| compound | symmetry | method | remark | result |
|---|---|---|---|---|
| FeCu3 | Cmcm | PET-OMat-S (machine-learned potential) | doubtful | cell volume V 191.7 Å³; number of formula units Z 4; volume per atom 11.98 Å³ |
| orthorhombic Ac2MgS4 | Fddd | DFT-r2SCAN | - | cell volume V 1683 Å³; number of formula units Z 8 |
| orthorhombic FeGe3V12 | Pmmm | DFT-r2SCAN | - | cell volume V (16 atoms) 209.1 Å³ |
| tetragonal AsMo | I4_1md | r²SCAN+rVV10 | - | cell volume V 128.5 Å³; number of formula units Z 4; volume per atom 16.06 Å³ |
| tetragonal Ga3Pd12V | P4/mmm | DFT-r2SCAN | - | cell volume V (Z = 1) 233.8 Å³ |
| monoclinic B3P2Sb | Cc | MACE-MPA-0+D3(BJ) (machine-learned potential) | - | cell volume V 322.4 Å³; number of atoms in the cell 24 |
| monoclinic Cd4HgTe8Zn3 | C2 | DFT-PBEsol | - | cell volume V 1016 Å³; number of formula units Z 2 |
| tetragonal AlIn5P6 | P-4m2 | DFT-PBEsol | - | cell volume V 293.7 Å³; number of atoms in the cell 12 |
| L10 AuCu | P4/mmm | MACE-MPA-0 (machine-learned potential) | - | cell volume V (Z = 1) 30.21 Å³ |
| cubic BiK3Se3 | P2_13 | r²SCAN+rVV10 | - | cell volume V 908.9 Å³; number of atoms in the cell 28; volume per atom 32.46 Å³ |
| MoMnNi2P4 | Pmm2 | DFT-r2SCAN | - | cell volume V (16 atoms) 207.7 Å³ |
| spinel Fe2GeO4 | - | DFT-HSE06 | - | cell volume V (Z = 8) 597.0 Å³; volume per atom 10.66 Å³ |
| tetragonal C3Sn5 | I-42m | PET-OMat-S+D3(BJ) (machine-learned potential) | - | cell volume V (Z = 2) 319.7 Å³; volume per atom 19.98 Å³ |
| HfTaSi3Ge | Cm | DFT-r2SCAN | - | cell volume V (24 atoms) 381.9 Å³; volume per atom 15.91 Å³ |
| trigonal Au2Pt7 | P-31m | r²SCAN+rVV10 | - | cell volume V (Z = 1) 139.8 Å³ |
| rhombohedral Rh | R-3m | MEAM (force field) | - | cell volume V (hexagonal axes) 123.5 Å³; number of atoms in the cell 9 |